Formula, Symmetry, Functional, Result
NaLiSn3O7, P-1, G0W0@r2SCAN (with r2SCAN's spin-orbit coupling added), calculated lowest direct G₀W₀ quasiparticle gap including SOC 4.89 eV; smallest vertical gap minus band gap by single-shot GW including spin-orbit effects 0.09 eV
"Pm-3m KMgH3(100) on F-43m GaAs(100), fit 2", -, r2SCAN+rVV10, shortest film–substrate distance 1.59 Å; interface dipole -2.95 eV
LaMg2N2, P-3m1, r²SCAN, "daylight transmittance of a 10 nm film 79 %; spectral extent of optical hyperbolicity 1.43 eV; mean ε2 over 800–2500 nm (interband only, no Drude term) 0.61"
anti-rutile-type Ti2N (111)/Nb (110) interface, -, r2SCAN+rVV10, ideal work of separation 3.69 J/m2; work of adhesion (capped at twice the metal surface energy) 3.69 J/m2; θc 61 deg; metal–substrate distance 2.19 Å